formula & system & method & remark & result \\
\hline
amorphous Si$_{4}$N$_{2}$O$_{5}$ & Ti at the Si position ($\mathrm{Ti_{Si}}$) & hybrid DFT (HSE06) & this method missed its lab check in oxides; a learned potential made the glass; HSE06 spreads holes too much in silica & standard deviation over sites of the vertical level above valence band (charge 0 to -1) 0.56 eV; standard deviation over sites of the vertical level above valence band (charge -1 to 0) 0.73 eV; standard deviation over sites of the vertical level above valence band (charge -2 to -1) 1.13 eV \\
amorphous SnO$_{2}$ & Sn vacancy defect ($\mathrm{v_{Sn}}$) & hybrid DFT (HSE06) & this method missed its lab check; a learned potential made the glass; often inside a band & standard deviation over sites of the vertical level above valence band (charge -3 to -4) 0.43 eV \\
amorphous SiO$_{2}$ & Au at the Si position ($\mathrm{Au_{Si}}$) & hybrid DFT (HSE06) & this method missed its lab check; a learned potential made the glass; HSE06 spreads holes too much in silica; often inside a band & standard deviation over sites of the vertical level above valence band (charge -1 to -2) 0.66 eV \\
amorphous SiN$_{1.333}$ & Ta at the Si position ($\mathrm{Ta_{Si}}$) & hybrid DFT (HSE06) & this method missed its lab check in oxides; a learned potential made the glass & standard deviation over sites of the vertical level above valence band (charge +1 to 0) 0.41 eV; standard deviation over sites of the vertical level above valence band (charge 0 to +1) 0.82 eV; standard deviation over sites of the vertical level above valence band (charge -1 to 0) 0.16 eV \\